DFT results

We ran r2SCAN+rVV10 on Ba2 Ni1 Rh1 Si2 (P-4m2) and found that its N_5d(E_F) of Ba in states/(eV·Ba atom) is 0.49, its N_3d(E_F) of Ni in states/(eV·Ni atom) is 0.48, its N_4d(E_F) of Rh in states/(eV·Rh atom) is 0.44 and its N_3p(E_F) of Si in states/(eV·Si atom) is 0.30.
We ran r2SCAN+rVV10 on Mn1 Rb2 Se2 (Ibam) and found that its effective mass of electrons is 0.36 m0.
We ran HSE06 hybrid DFT on a calcium antisite on the silver site in Ag1 Ca1 La1 Te3 (P21/m) and found that its ε(+/0) − E_v is 1.23 eV and its E_c − ε(+/0) is 0.03 eV.
When B12 Cl1 H12 Rb3 (R-3m) is calculated with r2SCAN meta-GGA, the energy above the convex hull is 0.0 meV/atom, the cohesive energy of the solid is 4.33 eV/atom and the theoretical density is 2.17 g cm⁻³.
We ran r2SCAN+rVV10 on a film of L10 NbIr(110) on cubic platinum diphosphide (100) (remark: this method failed a lab check: work of separation) and found that its work of separation is 4.19 J/m2.
We ran HSE06 hybrid DFT on Mg1 Mn4 Nb4 O24 Ta4 (P1) and found that its computed E_g (direct) is 1.61 eV and its computed E_g^SOC is 1.56 eV.
We ran r2SCAN+rVV10 on C10H6Ag2N10O6 (C2/c) and found that its elastic constant C44 is 5.2 GPa, its elastic constant C55 is 4.6 GPa, its elastic constant C66 is 18.2 GPa, its elastic constant C15 is -4.4 GPa, its elastic constant C25 is 2.8 GPa and its elastic constant C35 is 1.2 GPa.
When Ce1 Cl8 Na2 Ti1 (P2/m) is calculated with r2SCAN+U+rVV10, the V_zz(Na) is 0.35 ×10²¹ V/m², the EFG asymmetry (Na) is 0.35, the abs(C_Q) for Na is 0.888 MHz, the highest pure quadrupole resonance frequency of sodium is 0.453 MHz, the V_zz(Ti) is 4.89 ×10²¹ V/m² and the EFG asymmetry (Ti) is 0.13.
When the (110) surface of LaCr2Al20 (Fd-3m) (ending in LaCrAl5 over 5 Al) is calculated with r2SCAN meta-GGA, the electron work function is 3.90 eV.
When Au1 S2 Ta1 (P63/mmc) is calculated with r2SCAN meta-GGA, the volume is 18.6 Å³/atom.
When C2H5O6P (P21/c) is calculated with HSE06 hybrid DFT, the computed E_g (direct) is 7.08 eV and the computed E_g^SOC is 7.08 eV.
When Bi1 In1 Sn2 (R3m) is calculated with r2SCAN+rVV10, the 5p orbital population per Sn atom (occupied states) is 2.4, the occupied Sn 5p band center relative to the Fermi level is -2.90 eV, the 6s orbital population per Bi atom (occupied states) is 1.8, the occupied Bi 6s band center relative to the Fermi level is -10.88 eV, the 6p orbital population per Bi atom (occupied states) is 3.0 and the occupied Bi 6p band center relative to the Fermi level is -2.95 eV.
When Ca5 N4 U1 (C2/m) is calculated with r2SCAN meta-GGA, the energy above the convex hull is 37 meV/atom, the cohesive energy of the solid is 4.69 eV/atom, the theoretical density is 4.30 g cm⁻³ and the formation energy per atom including spin-orbit coupling is -1.197 eV/atom.
We ran r2SCAN meta-GGA on the (12-38) face of Hf1 Os4 Sc2 Ta1 (R-3m) and found that its electron work function is 3.76 eV.
We ran PET-OMAD-S (machine-learned potential) on Ga2BSb3 (P3m1) and found that its volume is 24.7 Å³/atom.
We ran r2SCAN meta-GGA on Au2 Pd3 Pt2 (P-1) and found that its average Pd Bader charge is 0.11 e, its average Pt Bader charge is -0.11 e and its average Au Bader charge is -0.05 e.
When MgLa2SiSe6 (R-3) is calculated with GAM, the ΔH_f is -0.87 eV/atom.
When B2 Ca1 O6 Ti1 (R-3) is calculated with r2SCAN meta-GGA, the 298 K rms displacement ⟨u_c²⟩^(1/2) of oxygen atoms is 0.095 Å and the r.m.s. amplitude of thermal vibration of O transverse to the c-axis at T = 298 K is 0.076 Å.
We ran r2SCAN+U on kieserite-type NiSeO4·H2O and found that its magnetic moment per atom is 0.00 μB/atom.
We ran r2SCAN meta-GGA on B1 Cr1 Fe1 (Ima2) and found that its mean Bader basin volume V_Bader of Cr is 9.1 Å³, its mean Bader basin volume V_Bader of Fe is 10.1 Å³ and its mean Bader basin volume V_Bader of B is 8.3 Å³.
When Co1 Ge1 Zr1 (Pnma) is calculated with r2SCAN meta-GGA, the ΔH_f is -0.69 eV/atom.
When Ag2 Ga1 In1 O4 (P-6m2) is calculated with DFT (PBEsol), the single-crystal elastic constant C33 is 376.8 GPa, the single-crystal elastic constant C44 is 12.94 GPa and the Poisson's ratio (Hill) is 0.377.
We ran r2SCAN+rVV10 on C13H12N4O3S (P21/m) and found that its effective mass of electrons is 22.00 m0.
When Gd2 O3 (R-3c) (calculated at 300 K) is calculated with r2SCAN meta-GGA, the lattice thermal conductivity (k_L) is 9.7 W/m·K, the isotopically pure lattice thermal conductivity is 9.8 W/m·K, the lattice thermal conductivity at a crystallite size of 100 nm is 5.3 W/m·K, the lattice heat diffusivity is 4.3 mm²/s, the isochoric heat capacity per unit volume is 2.28 MJ/(m³ K) and the C_v-weighted anharmonic phonon linewidth as % of frequency is 2.1. As measured, Gd2 O3 (Ia-3) has a thermal conductivity of 0.1 W/(cm K).